compound, symmetry, case, method, remark, result
BaCrUO6, C2, -, r2SCAN+U, -, net magnetization 0.22 μB/atom
Sr2Pb, "Pnma, no. 62", -, r²SCAN, -, ion-clamped dielectric constant 15.4; phonon contribution to the static permittivity 9.84; refractive index 3.93; birefringence Δn 0.303; R (below Eg) 0.353; electronic polarisability 23.2 Å³ per formula unit
ordered Hf0.5Ti0.5O2, "P-1, no. 2", niobium on the titanium site, HSE, further charges may be stable, emission FWHM at room temperature for hole capture in charge state 0 0.67 eV
AgAuZn, Cm, -, r²SCAN, -, "plasma frequency ωp 8.47 eV; Fermi velocity vF (rms) 12.8 ×10⁵ m/s; ρ·λ 9.00 ×10⁻¹⁶ Ω m²; min. plasma freq. 8.01 eV; ωp,max 8.82 eV; resistivity scaling figure of merit ρλ for the best axis 8.34 ×10⁻¹⁶ Ω m²"
Dion–Jacobson RbCa2Ta3O10, -, n-type conduction, r2SCAN+SOC, -, max. power factor/τ (T = 300 K) 3.9 ×10¹⁰ W/(m K² s); max. power factor/τ (T = 600 K) 12 ×10¹⁰ W/(m K² s); max. power factor/τ (T = 900 K) 21 ×10¹⁰ W/(m K² s)
LaTaO4, C2/c, -, GW (G₀W₀@r2SCAN), -, calculated smallest direct gap 6.41 eV; quasiparticle weight at the valence band maximum 0.77; renormalisation factor Z at the conduction-band minimum 0.82; calculated Eg (with SOC) 6.24 eV; calculated min. direct gap (incl. SOC) 6.40 eV
CuHgSCl, "Pmma, no. 51", "(011) face, Cl-terminated, with HgS2 beneath", r2SCAN+rVV10, -, E_surf 0.37 J/m²
"In0.5625Al0.4375As/In0.75Al0.25As0.625P0.375 heterojunction, (001) orientation, at the in-plane lattice constant of InP", -, -, HSE06+SOC, -, CBO (second layer relative to the first layer) -0.097 eV; VBO (first layer relative to the second layer) 0.038 eV; calculated band gap of the first layer 1.293 eV; calculated band gap of the second layer 1.234 eV